DFT results

Within PBEsol, FeAs$_2$ (space group I4/mcm, No. 140) (remark: without LO-TO splitting) is found to have a highest zone-center phonon frequency of 248 cm-1.

Within r2SCAN+rVV10 with HSE06 band edges, a film of Ba$_2$ZrO$_4$(001) (I4/mmm) on Ca$_2$ZnN$_2$(001) (I4/mmm) is found to have a valence offset (film less substrate) of -2.49 eV and a conduction offset (film less substrate) of 0.52 eV.

Be$_2$MgY$_2$Si$_2$O$_{10}$ (space group P2$_1$/c, No. 14) was studied in r2SCAN, where its net magnetic moment equals 0.00 μB/atom.

Within r2SCAN, Al$_8$Co$_4$Zr (space group I4/mmm, No. 139) is found to have a volume of 13.5 Å³/atom.

Within EAM (force field), MgWPd6 (space group P4/mmm) is found to have a shear modulus (Hill average) of 31.07 GPa, a Young's modulus (Hill average) of 86.44 GPa, an elastic constant C11 of 152.6 GPa, an elastic constant C12 of 115.8 GPa, an elastic constant C13 of 125.1 GPa and an elastic constant C33 of 154.7 GPa.

AlPtMn$_2$ (space group Pmmn, No. 59) was studied in r2SCAN, where its volume equals 14.4 Å³/atom.

Within r2SCAN, Cu$_2$MgSiSSe$_3$ (space group Cm, No. 8) is found to have a lattice constant a of 7.922 Å, a lattice constant b of 7.937 Å, a lattice constant c of 6.629 Å, a density of 4.426 g/cm³, a mean distance to the nearest neighbour of 2.279 Å and a β of the conventional cell of 126.2 °.

Zn$_2$NiMg$_2$ (space group C2/c, No. 15) was studied in r2SCAN, where its elastic constant (C44) equals 21.1 GPa, its elastic constant (C55) equals 41.9 GPa, its elastic constant (C66) equals 44.2 GPa, its elastic constant (C15) equals -10.6 GPa, its elastic constant (C25) equals 2.3 GPa and its elastic constant (C35) equals -17.7 GPa.

As$_2$Te$_2$S (space group P$\bar{1}$, No. 2) (at 300 K) was studied in r2SCAN+rVV10, where its frequency below which heat is carried (50%) equals 24 cm-1 and its frequency below which heat is carried (90%) equals 70 cm-1.

Ga$_3$AlCaO$_7$ (space group P1, No. 1) (+2% uniaxial strain along [010]) was studied in CHGNet 0.3.0 (machine-learned potential), where its lowest optical phonon at the zone centre (negative if imaginary) equals 77.51 cm⁻¹.

B–O–Ba–Al glass (32.3 at.% B, 59.1 at.% O, 4.5 at.% Ba and 4.1 at.% Al) was studied in r2SCAN+rVV10 (remark: a learned potential made the glass), where its electronic dielectric constant equals 2.36 and its static dielectric constant equals 5.48.

Within AM05, MnB$_4$ (space group Pnnm, No. 58) (+2% biaxial strain in the (100) plane) is found to have a net magnetic moment of 0.11 μB/atom.

Ni$_5$Mn (space group Cmmm, No. 65) (+3.38% shear strain between [100] and [010]) was studied in PBEsol+DMFT, where its largest lasting moment of a d shell in the paramagnet equals 3.484 μB and its largest instantaneous moment of a d shell equals 3.656 μB.

Within r2SCAN+rVV10, BaTeCl (space group Cmce, No. 64) is found to have a volume of 35.6 Å³/atom.

Within r2SCAN with HSE06 band edges, an As-on-Ge substitution ($\mathrm{As_{Ge}}$) in cubic spinel Ge$_3$N$_4$ (site 16d at 0.5 0.5 0.5, in equilibrium with the phases into which the crystal would decompose) is found to have a formation energy with Fermi level at valence band top (charge +1) of -0.37 eV and a formation energy with Fermi level at valence band top (charge -1) of 6.08 eV.

Within r2SCAN + spin-orbit coupling, holes in BeCdTe$_2$ (space group Cm, No. 8) is found to have a Seebeck coefficient at 300 K (doping 1e+18 per cm³) of 380 μV/K, a Seebeck coefficient at 300 K (doping 1e+19 per cm³) of 198 μV/K, a Seebeck coefficient at 300 K (doping 1e+20 per cm³) of 77 μV/K and a Seebeck coefficient at 300 K (doping 1e+21 per cm³) of 35 μV/K.

Within PET-OMat-S (machine-learned potential), Sc2ZrIn (space group Pmmm) is found to have a bulk modulus of 65 GPa.

Bi$_2$Sc$_2$BaS(100) (space group P4/mmm, No. 123) (terminated by half a plane of ScBi$_2$, with BaScS beneath) was studied in r2SCAN+rVV10, where its tensile surface stress averaged over directions equals 0.9 N/m.

Ca$_4$N$_2$Se (space group Cmcm, No. 63) was studied in r2SCAN, where its lattice constant a equals 3.727 Å, its lattice constant b equals 12.22 Å, its lattice constant c equals 12.12 Å, its density equals 3.216 g/cm³ and its mean distance to the nearest neighbour equals 2.483 Å.

Within PBEsol+U, Rh$_2$Eu (space group Fd$\bar{3}$m, No. 227) (-2.4% biaxial strain in the (001) plane) is found to have a calculated band gap of 0.00 eV.

C$_{13}$H$_{11}$N$_7$O$_3$ (space group P2/c, No. 13) was studied in r2SCAN+rVV10 shifted to the HSE06 gap, where its refractive index at long wavelengths equals 1.79, its electronic permittivity equals 3.20, its refractive index at 589 nm equals 1.85, its birefringence at long wavelengths equals 0.522, its birefringence at 589 nm equals 0.604 and its Abbe number equals 15.

Within r2SCAN+rVV10, AcLa$_2$S$_3$ (space group Immm, No. 71) is found to have a calculated band gap with spin-orbit coupling of 0.00 eV.

SrRhPdSn2 (space group I-4m2) was studied in r2SCAN, where its states at the Fermi level equals 0.59 per eV per atom.

double perovskite Ca2FeOsO6 (space group P21/c) was studied in r2SCAN+U, where its magnetisation equals 0.20 T.

Within r2SCAN, Sr$_2$NBr (space group R$\bar{3}$m, No. 166) is found to have a rms displacement along one axis at 0 K (Sr) of 0.042 Å, a rms displacement along one axis at 0 K (N) of 0.065 Å and a rms displacement along one axis at 0 K (Br) of 0.048 Å.

Within r2SCAN, PtCo$_3$ (space group Pmm2, No. 25) is found to have a sizes of spin moments (with spin-orbit coupling, Co) of 2.03 μB, a sizes of spin moments (with spin-orbit coupling, Pt) of 0.40 μB and a net spin moment (with spin-orbit coupling) of 6.04 μB per formula unit.

A Ge-on-S antisite ($\mathrm{Ge_{S}}$) in orthorhombic GeS (space group Pnma, No. 62) was studied in r2SCAN+rVV10 with HSE06 band edges (remark: further charges may be stable), where its emission width at 300 K (electron capture at charge 0) equals 0.28 eV.

Within r2SCAN, Ir$_3$ZrSi$_2$ (space group C2/m, No. 12) is found to have a colour CIELAB (L*) of 75, a colour CIELAB (a*) of -1, a colour CIELAB (b*) of 1 and a colour CIELAB (C*) of 1.

CoYLiF$_6$ (space group P4$_2$nm, No. 102) was studied in HSE06, where its sizes of the largest moments within atomic spheres (Co) equals 2.66 μB.

IrFeTi$_2$ (space group P4/mmm, No. 123) was studied in r2SCAN, where its nearest neighbours (Ti–Fe) equals 2.65 Å and its nearest neighbours (Ti–Ir) equals 2.65 Å.

Zn$_6$HfSc$_2$ (space group P6/mmm, No. 191) was studied in r2SCAN, where its formation energy equals -0.36 eV/atom.

Within r2SCAN+rVV10, CuMn2InSe4 (space group I-42m) (at 300 K) is found to have a lattice thermal conductivity (a) of 5.3 W/(m K), a lattice thermal conductivity (b) of 5.3 W/(m K) and a lattice thermal conductivity (c) of 5.3 W/(m K).